Computed values

Q: What does r²SCAN give for intermetallic Zr3Pd2Zn [#123]?
A: The computed band gap is 0.00 eV.

Task: estimate the r²SCAN result for the potassium calcium magnesium fluoride K3CaMg2F9 [#164].
Answer: computed band gap 7.86 eV

Q: What does r²SCANh give for magnesium germanium arsenide [#122]?
A: The computed band gap is 1.71 eV.

Task: estimate the r²SCAN+rVV10 result for KCd4As3 [R-3m].
Answer: computed band gap 0.00 eV

Task: estimate the r²SCAN+rVV10 result for pyrite-type rhodium ditelluride.
Answer: computed band gap 0.00 eV
Experiment gives it a band gap of 0 eV (pyrite type, a metal, no gap).

Q: What does HSE give for the zinc gallium rhodium oxide Zn3GaRhO6 [#160]?
A: The computed band gap is 2.31 eV.

Q: What does SCAN0 give for FrMnBi [P4/nmm] (on the lattice of FrMnSb)?
A: The computed band gap is 1.72 eV.

Task: estimate the HSE result for intermetallic RuPtPdCu [#216] (in the unit cell of FePtPdCu).
Answer: computed band gap 0.00 eV

Task: estimate the HISS+SOC result for a (10-10) thin film of intermetallic SrAl (~12 Å thick).
Answer: computed band gap 0.00 eV

Q: What does HSE give for the nickel telluride Ni5Te8 [#12]?
A: The computed band gap is 0.00 eV.

Task: estimate the GW (G0W0@HSE06) result for the palladium lead fluoride PdPbF6 [#148] (+1% equibiaxial strain in (0001)).
Answer: computed band gap 5.30 eV

Q: What does HSE give for PtS2Cl2 [#12]?
A: The computed band gap is 1.44 eV.